Crystal & Symmetry & Case & Method & Remark & Theoretical band gap [eV] \\
\hline
MoSi2-type PdTi$_2$ & I4/mmm, No. 139 & +1% uniaxial strain parallel to [001] & DFT (LDA) & - & 0.00 \\
RbKS & Pnma & - & GW (G₀W₀@r2SCAN) & - & 4.43 \\
HfMoZr4N6 & Pm & - & PBEsol+DMFT & - & 0.00 \\
RhErSr$_3$O$_6$ & R-3c, No. 167 & - & hybrid DFT (HSE06) & 4f levels left out & 4.12 \\
Nb$_2$TiGe$_6$ & C222, No. 21 & - & HSE03 & - & 0.00 \\
OsAgCl$_6$ & P4$_2$/m, No. 84 & - & DFT (r2SCAN) & - & 0.81 \\
GaIn$_3$TeSe$_2$S & P2/m, No. 10 & - & M06-SX & - & 1.33 \\
Ruddlesden-Popper Cd$_2$Rb$_3$Cl$_7$ & - & - & hybrid DFT (HSE06) & - & 3.85 \\
AuGaTe2 & I-42d & - & hybrid DFT (HSE06) & - & 0.27 \\
SnCd$_4$SiO$_8$ & F-43m, No. 216 & - & rMS-RPBEl & - & 0.65 \\
SrBaSi$_4$ & P6/mmm, No. 191 & lattice fixed to that of BaCaSi$_4$ & HSEsol & - & 0.00 \\
ZrAsS & Immm & - & HSE06+D3 & - & 0.00 \\